Simulation summary

## RhSb3 in Im-3, cubic, positive charge carriers (holes)
HSE06 with spin–orbit coupling results
S at carrier concentration 1e+18 cm⁻³ and T = 900 K: 67 μV/K
S at carrier concentration 1e+19 cm⁻³ and T = 900 K: 96 μV/K

## Ba5Bi2O2 in C2/m, monoclinic, electrons in the conduction band
r2SCAN with spin–orbit coupling results
remark: The undoped crystal's own electrons and holes change the coefficient by 10 μV/K or more up to 10¹⁸ per cm³ at 900 K, and the second set's often at heavier doping and lower temperature too. Those values hang on the gap, and on giving electrons and holes the same relaxation time. r2SCAN usually makes a gap too narrow. HSE06 gives these bands a gap of 1.11 eV
S at carrier concentration 1e+18 cm⁻³ and T = 900 K: -453 μV/K
S at carrier concentration 1e+19 cm⁻³ and T = 900 K: -490 μV/K
S at carrier concentration 1e+20 cm⁻³ and T = 900 K: -302 μV/K
S at carrier concentration 1e+21 cm⁻³ and T = 900 K: -134 μV/K

## SrLaAsTe in R3m, rhombohedral, positive charge carriers (holes)
HSE06 with spin–orbit coupling results
S at carrier concentration 1e+18 cm⁻³ and T = 900 K: 586 μV/K
S at carrier concentration 1e+19 cm⁻³ and T = 900 K: 400 μV/K
S at carrier concentration 1e+20 cm⁻³ and T = 900 K: 218 μV/K
S at carrier concentration 1e+21 cm⁻³ and T = 900 K: 96 μV/K

## K6MgO4 in P63mc, holes
HSE06 with spin–orbit coupling results
S at carrier concentration 1e+18 cm⁻³ and T = 900 K: 805 μV/K
S at carrier concentration 1e+19 cm⁻³ and T = 900 K: 607 μV/K
S at carrier concentration 1e+20 cm⁻³ and T = 900 K: 409 μV/K
S at carrier concentration 1e+21 cm⁻³ and T = 900 K: 216 μV/K

## Bi2GeTe4 in R-3m, rhombohedral, positive charge carriers (holes)
r2SCAN with spin–orbit coupling results
remark: The undoped crystal's own electrons and holes change the coefficient by 10 μV/K or more up to 10¹⁹ per cm³ at 300 K, up to 10²⁰ at 600 K and up to 10²⁰ at 900 K, and the second set's often at heavier doping and lower temperature too. Those values hang on the gap, and on giving electrons and holes the same relaxation time. r2SCAN usually makes a gap too narrow. HSE06 gives these bands a gap of 0.07 eV
S at carrier concentration 1e+18 cm⁻³ and T = 900 K: 66 μV/K
S at carrier concentration 1e+19 cm⁻³ and T = 900 K: 88 μV/K
S at carrier concentration 1e+20 cm⁻³ and T = 900 K: 199 μV/K
S at carrier concentration 1e+21 cm⁻³ and T = 900 K: 123 μV/K

## SrYAgSe3 in Cmcm, orthorhombic, electrons in the conduction band
HSE06 with spin–orbit coupling results
S at carrier concentration 1e+18 cm⁻³ and T = 900 K: -611 μV/K
S at carrier concentration 1e+19 cm⁻³ and T = 900 K: -414 μV/K
S at carrier concentration 1e+20 cm⁻³ and T = 900 K: -224 μV/K
S at carrier concentration 1e+21 cm⁻³ and T = 900 K: -79 μV/K

## LiYW2O8 in P2/c, monoclinic, positive charge carriers (holes)
HSE06 with spin–orbit coupling results
S at carrier concentration 1e+18 cm⁻³ and T = 900 K: 819 μV/K
S at carrier concentration 1e+19 cm⁻³ and T = 900 K: 621 μV/K
S at carrier concentration 1e+20 cm⁻³ and T = 900 K: 423 μV/K
S at carrier concentration 1e+21 cm⁻³ and T = 900 K: 230 μV/K

## BiRhTeO6 in P-31c, trigonal, positive charge carriers (holes)
r2SCAN with spin–orbit coupling results
remark: The undoped crystal's own electrons and holes change the coefficient by 10 μV/K or more up to 10¹⁸ per cm³ at 900 K, and the second set's often at heavier doping and lower temperature too. Those values hang on the gap, and on giving electrons and holes the same relaxation time. r2SCAN usually makes a gap too narrow. HSE06 gives these bands a gap of 2.36 eV
S at carrier concentration 1e+18 cm⁻³ and T = 900 K: 440 μV/K
S at carrier concentration 1e+19 cm⁻³ and T = 900 K: 573 μV/K
S at carrier concentration 1e+20 cm⁻³ and T = 900 K: 380 μV/K
S at carrier concentration 1e+21 cm⁻³ and T = 900 K: 188 μV/K

## Ruddlesden–Popper Li2SrTa2O7 in I4/mmm, tetragonal, positive charge carriers (holes)
r2SCAN with spin–orbit coupling results
S at carrier concentration 1e+18 cm⁻³ and T = 900 K: 841 μV/K
S at carrier concentration 1e+19 cm⁻³ and T = 900 K: 643 μV/K
S at carrier concentration 1e+20 cm⁻³ and T = 900 K: 445 μV/K
S at carrier concentration 1e+21 cm⁻³ and T = 900 K: 252 μV/K

## Sr2ZrGeO6 in Fm-3m, cubic, positive charge carriers (holes)
r2SCAN with spin–orbit coupling results
S at carrier concentration 1e+18 cm⁻³ and T = 900 K: 841 μV/K
S at carrier concentration 1e+19 cm⁻³ and T = 900 K: 643 μV/K
S at carrier concentration 1e+20 cm⁻³ and T = 900 K: 445 μV/K
S at carrier concentration 1e+21 cm⁻³ and T = 900 K: 247 μV/K

## Bi3AsTe6 in R3m, rhombohedral, electrons in the conduction band
r2SCAN with spin–orbit coupling results
remark: The undoped crystal's own electrons and holes change the coefficient by 10 μV/K or more up to 10¹⁹ per cm³ at 300 K, up to 10¹⁹ at 600 K and up to 10²⁰ at 900 K, and the second set's often at heavier doping and lower temperature too. Those values, of which some even have their sign reversed, hang on the gap, and on giving electrons and holes the same relaxation time. r2SCAN usually makes a gap too narrow. HSE06 gives these bands a gap of 0.07 eV
S at carrier concentration 1e+20 cm⁻³ and T = 900 K: -106 μV/K

## RhAsO4 in I41md, holes
r2SCAN with spin–orbit coupling results
remark: The undoped crystal's own electrons and holes change the coefficient by 10 μV/K or more up to 10¹⁹ per cm³ at 300 K, up to 10²⁰ at 600 K and up to 10²¹ at 900 K, and the second set's often at heavier doping and lower temperature too. Those values, of which some even have their sign reversed, hang on the gap, and on giving electrons and holes the same relaxation time. r2SCAN usually makes a gap too narrow. HSE06 gives these bands a gap of 1.50 eV
S at carrier concentration 1e+18 cm⁻³ and T = 900 K: -164 μV/K
S at carrier concentration 1e+19 cm⁻³ and T = 900 K: -161 μV/K
S at carrier concentration 1e+20 cm⁻³ and T = 900 K: -87 μV/K
S at carrier concentration 1e+21 cm⁻³ and T = 900 K: 203 μV/K

## baddeleyite-type TaON, electrons in the conduction band
r2SCAN with spin–orbit coupling results
S at carrier concentration 1e+18 cm⁻³ and T = 900 K: -681 μV/K
S at carrier concentration 1e+19 cm⁻³ and T = 900 K: -484 μV/K
S at carrier concentration 1e+20 cm⁻³ and T = 900 K: -294 μV/K
S at carrier concentration 1e+21 cm⁻³ and T = 900 K: -150 μV/K

## Cu2MgSiTeSe3 in Cm, monoclinic, positive charge carriers (holes)
HSE06 with spin–orbit coupling results
S at carrier concentration 1e+18 cm⁻³ and T = 900 K: 704 μV/K
S at carrier concentration 1e+19 cm⁻³ and T = 900 K: 506 μV/K
S at carrier concentration 1e+20 cm⁻³ and T = 900 K: 317 μV/K
S at carrier concentration 1e+21 cm⁻³ and T = 900 K: 153 μV/K

## AlSiSe3 in P-31m, trigonal, electrons in the conduction band
HSE06 with spin–orbit coupling results
S at carrier concentration 1e+18 cm⁻³ and T = 900 K: -498 μV/K
S at carrier concentration 1e+19 cm⁻³ and T = 900 K: -314 μV/K
S at carrier concentration 1e+20 cm⁻³ and T = 900 K: -200 μV/K
S at carrier concentration 1e+21 cm⁻³ and T = 900 K: -128 μV/K

## BaGeS2 in P21/c, holes
HSE06 with spin–orbit coupling results
S at carrier concentration 1e+18 cm⁻³ and T = 900 K: 686 μV/K
S at carrier concentration 1e+19 cm⁻³ and T = 900 K: 488 μV/K
S at carrier concentration 1e+20 cm⁻³ and T = 900 K: 292 μV/K
S at carrier concentration 1e+21 cm⁻³ and T = 900 K: 120 μV/K

## K3Sb2(NO3)2F7 in C2/m, electrons
HSE06 with spin–orbit coupling results
S at carrier concentration 1e+18 cm⁻³ and T = 900 K: -736 μV/K
S at carrier concentration 1e+19 cm⁻³ and T = 900 K: -538 μV/K
S at carrier concentration 1e+20 cm⁻³ and T = 900 K: -338 μV/K
S at carrier concentration 1e+21 cm⁻³ and T = 900 K: -127 μV/K

## Li2GeO3 in Cmc21, orthorhombic, positive charge carriers (holes)
r2SCAN with spin–orbit coupling results
S at carrier concentration 1e+18 cm⁻³ and T = 900 K: 886 μV/K
S at carrier concentration 1e+19 cm⁻³ and T = 900 K: 688 μV/K
S at carrier concentration 1e+20 cm⁻³ and T = 900 K: 489 μV/K
S at carrier concentration 1e+21 cm⁻³ and T = 900 K: 291 μV/K

## Na2PtH4 in I4/mmm, holes
r2SCAN with spin–orbit coupling results
S at carrier concentration 1e+18 cm⁻³ and T = 900 K: 824 μV/K
S at carrier concentration 1e+19 cm⁻³ and T = 900 K: 626 μV/K
S at carrier concentration 1e+20 cm⁻³ and T = 900 K: 428 μV/K
S at carrier concentration 1e+21 cm⁻³ and T = 900 K: 229 μV/K

## Mg2ScSbO6 in R3, rhombohedral, electrons in the conduction band
r2SCAN with spin–orbit coupling results
S at carrier concentration 1e+18 cm⁻³ and T = 900 K: -645 μV/K
S at carrier concentration 1e+19 cm⁻³ and T = 900 K: -449 μV/K
S at carrier concentration 1e+20 cm⁻³ and T = 900 K: -270 μV/K
S at carrier concentration 1e+21 cm⁻³ and T = 900 K: -146 μV/K

## TlBiS2 in R-3m, holes
HSE06 with spin–orbit coupling results
S at carrier concentration 1e+18 cm⁻³ and T = 900 K: 39 μV/K
S at carrier concentration 1e+19 cm⁻³ and T = 900 K: 279 μV/K
S at carrier concentration 1e+20 cm⁻³ and T = 900 K: 205 μV/K

## Pd2Sc2O7 in Fd-3m, electrons
r2SCAN with spin–orbit coupling results
S at carrier concentration 1e+18 cm⁻³ and T = 900 K: -700 μV/K
S at carrier concentration 1e+19 cm⁻³ and T = 900 K: -502 μV/K
S at carrier concentration 1e+20 cm⁻³ and T = 900 K: -305 μV/K
S at carrier concentration 1e+21 cm⁻³ and T = 900 K: -127 μV/K

## ScSbSe3 in P21/m, electrons
HSE06 with spin–orbit coupling results
S at carrier concentration 1e+18 cm⁻³ and T = 900 K: -599 μV/K
S at carrier concentration 1e+19 cm⁻³ and T = 900 K: -423 μV/K
S at carrier concentration 1e+20 cm⁻³ and T = 900 K: -229 μV/K
S at carrier concentration 1e+21 cm⁻³ and T = 900 K: -90 μV/K

## MgZn2BeO4 in I-42m, tetragonal, positive charge carriers (holes)
r2SCAN with spin–orbit coupling results
S at carrier concentration 1e+18 cm⁻³ and T = 900 K: 835 μV/K
S at carrier concentration 1e+19 cm⁻³ and T = 900 K: 637 μV/K
S at carrier concentration 1e+20 cm⁻³ and T = 900 K: 440 μV/K
S at carrier concentration 1e+21 cm⁻³ and T = 900 K: 250 μV/K